According to r2SCAN, YIr6Si4 (P-6m2) has an electrons per atom (filled shells, Y 4d) of 2.1, a band centre from the Fermi level (filled shells, Y 4d) of -3.37 eV, an electrons per atom (filled shells, Ir 5d) of 8.1, a band centre from the Fermi level (filled shells, Ir 5d) of -3.59 eV, an electrons per atom (filled shells, Si 3p) of 2.8 and a band centre from the Fermi level (filled shells, Si 3p) of -5.06 eV. At the r2SCAN+rVV10 level, Ba4AgSe3 (barium silver selenide) (Pmmm, #47) shows a field gradient Vzz (Ag) of -7.29 ×10²¹ V/m² and a field gradient's asymmetry (Ag) of 0.04. At the r2SCAN level, Cu5AuGa2 (I4/mmm) shows a density of states within about 0.4 eV of the Fermi level of 0.292 states/eV per atom and a highest zone-centre vibration of the computed cell of 236.7 cm⁻¹. At the r2SCAN+rVV10 level, amorphous C62N16Si14H8 at 2.370 g/cm³ (remark: a learned potential made the glass) shows a Cahill-Pohl minimum thermal conductivity at 300 K of 1.7 W/(m K), a Cahill-Pohl minimum thermal conductivity at high temperature of 2.7 W/(m K), a longitudinal speed of sound of 10.1 km/s and a transverse speed of sound of 5.83 km/s. At the r2SCAN+rVV10 level, 1T-zirconium disulfide (P-3m1, #164) shows a field gradient Vzz (Zr) of -0.56 ×10²¹ V/m², a field gradient's asymmetry (Zr) of 0.00, a quadrupole coupling size (Zr) of 2.38 MHz, a highest NQR line (Zr) of 0.715 MHz, a field gradient Vzz (S) of -0.089 ×10²¹ V/m² and a field gradient's asymmetry (S) of 0.00. At the MACE-MPA-0 (machine-learned potential) level, Ga2AlN2As (Imm2, #44) (remark: doubtful: it relaxed to a cell whose proportions differ from the given one's by over 8%) shows an elastic Debye temperature of 397.9 K. At the r2SCAN level, Li2PdP2O7 (Imma) (at 300 K) shows a lattice thermal conductivity of 5.1 W/(m K), an isotopically pure lattice thermal conductivity of 5.2 W/(m K), a lattice thermal conductivity in 100 nm grains of 3.6 W/(m K), a lattice thermal diffusivity of 2.4 mm²/s, an isochoric heat capacity of 2.16 MJ/(m³ K) and a heat capacity weighted anharmonic linewidth percent of frequency of 1.7. At the HSE06 level, lithium vanadium disulfide (P6_3/mmc, #194) shows a theoretical band gap of 1.50 eV. At the r2SCAN+rVV10 level, Tl2CuNbS4 (thallium copper niobium sulfide) (Fddd, #70) shows an electron density of states mass of 1.3 m_e, an effective density of conduction states at 300 K of 3.7e+19 per cm³, a distance to the next conduction band of 0.12 eV, a hole mass of 1.1 m_e, a hole density of states mass of 2.4 m_e and an effective density of valence states at 300 K of 9.2e+19 per cm³. At the r2SCAN level, MgV6Ge6 (magnesium vanadium germanide) (P6/mmm, #191) shows a quadrupole coupling size (V) of 8.16 MHz and a highest NQR line (V) of 1.58 MHz. At the r2SCAN+D3(BJ)-ATM level, NaRhF6 (sodium rhodium fluoride) (R-3, #148) shows a density of states within about 0.2 eV of the Fermi level of 0.681 states/eV per atom, a spin polarisation near the Fermi level of -100 % and a largest spin moment on one atom of 1.097 μB. At the r2SCAN shifted to the HSE06 gap level, CuAuIn2S4 (copper gold indium sulfide) (Fmm2, #42) shows a theoretical onset above band gap of 0.12 eV, an onset of direct absorption at 10 per μm of 2.67 eV, a direct absorption at 589 nm of 4.3 per μm and an efficiency of an ideal solar cell 0.5 μm thick by direct absorption of 24.7 %. At the PBEsol level, the Sc-Ti-Zn compound Sc3Ti3Zn7 (R3m, #160) shows a density of states within about 0.4 eV of the Fermi level of 1.086 states/eV per atom, a spin polarisation near the Fermi level of 11.27 %, a largest spin moment on one atom of 1.209 μB and an energy of mixing from Sc6Zn7 and Ti6Zn7 in the R-3m structure of 39.10 meV/atom. At the r2SCAN level, K2TiAs2 (potassium titanium arsenide) (Ibam, #72) shows a shear modulus of 10 GPa and a Young's modulus of 26 GPa. At the r2SCAN level, LaNi2SnSb (lanthanum nickel tin antimonide) (P4/nmm, #129) shows a states at the Fermi level per eV per atom of its element (Sb 5p) of 0.33. According to r2SCAN, a-Al2O3 with a NiZr overlayer (remark: a learned potential made the glass) has a work function of the parted electrode of 3.414 eV and a unrelaxed work of separation of 3.001 J/m². At the r2SCAN level, the Mg-Ga-Sn compound Mg4GaSn (P4/mmm, #123) shows a shear modulus of 27.8 GPa, a Young's modulus of 69.3 GPa, a Poisson ratio of 0.24, a density of 3.28 g/cm³, a hydrostatic bulk modulus of 45.3 GPa and a universal anisotropy index of 0.09. At the r2SCAN level, Eu2FeN3 (P-1) shows a magnetisation of 2.21 T and a spin polarisation at Fermi level of 99 %. At the r2SCAN level, the Ni-V-Ga compound Ni2VGa (P4/mmm, #123) shows an interband ε2 (0.5 eV) of 49, an interband ε2 (0.75 eV) of 38, an interband ε2 (1 eV) of 30, an interband ε2 (1.25 eV) of 32, an interband ε2 (1.5 eV) of 25 and an interband ε2 (2 eV) of 21. At the r2SCAN+rVV10 level, C11H10Cu2I2N2S (P-1, #2) shows an exfoliation energy of 17.6 meV/Å², an exfoliation energy of 28 meV/atom and a layer ionisation energy of 3.98 eV. At the r2SCAN + SOC level, electrons in Ag2SiS3 (P21/c) shows a highest power factor over relaxation time (300 K) of 2.1 ×10¹⁰ W/(m K² s) and a highest power factor over relaxation time (900 K) of 13 ×10¹⁰ W/(m K² s). According to HSE06, Sr5Cr3F19 (strontium chromium fluoride) (P1, #1) has a sizes of the largest moments within atomic spheres (Cr) of 2.42 μB. According to optB88-vdW, Sn4Se3Te (R-3m) has a volume of 30.2 Å³ per atom. At the r2SCAN level, Rb2Zn2AsP (P-3m1) (2 + 2 superlattice) shows a bulk modulus of 38 GPa. At the r2SCAN level, the Sc-Nb-Ru compound ScNb2Ru3 (P4/mmm, #123) shows a volume of 15.9 Å³ per atom. At the r2SCAN level, Pb2BrF3 (C2/m, #12) shows a hole mass (along b) of 3.3 m_e, a hole mass (at 10° from the normal to the bc plane) of 5.2 m_e and a hole mass (at 10° from c) of 6.6 m_e. According to r2SCAN+rVV10 with HSE06 band edges, silicon-site phosphorus (P_Si) in stannite Cu2HgSiTe4 (I-42m, #121) (in the growth limit that most favours this defect) has a formation energy with Fermi level in mid gap of 1.46 eV. At the r2SCAN level, a randomly mixed alloy of Fe0.25Sn0.75Pt3 (Pm-3m, #221) shows a mean sizes of spin moments in atomic spheres (Fe) of 3.71 μB and a mean sizes of spin moments in atomic spheres (Pt) of 0.08 μB. According to r2SCAN + SOC, Zr3Ni4Ge4 (zirconium nickel germanide) (Immm, #71) (remark: The undoped crystal's own electrons and holes change the coefficient by 10 μV/K or more up to 10²⁰ per cm³ at 300 K, up to 10²¹ at 600 K and up to 10²¹ at 900 K, and the second set's often at heavier doping and lower temperature too. Those values hang on the overlap, and on giving electrons and holes the same relaxation time. HSE06 gives these bands no gap) has a undoped Seebeck coefficient with scattering by density of states (300 K) of 81 μV/K, a undoped Seebeck coefficient with scattering by density of states (600 K) of 62 μV/K and a undoped Seebeck coefficient with scattering by density of states (900 K) of 38 μV/K. At the r2SCAN+U level, SrFeNpO5 (strontium iron neptunium oxide) (C2/c, #15) shows a theoretical least direct gap of 1.21 eV and a theoretical band gap with spin-orbit coupling of 0.62 eV. According to r2SCAN+rVV10, SnAsN (P2_1/c, #14) has a mean Bader basin volume (Sn) of 23.6 Å³, a mean Bader basin volume (As) of 30.7 Å³ and a mean Bader basin volume (N) of 19.4 Å³. At the PBEsol+D3(BJ) level, SrLi2SiTe4 (I-42m, #121) shows a lowest optical phonon at the zone centre (negative if imaginary) of 44.99 cm⁻¹.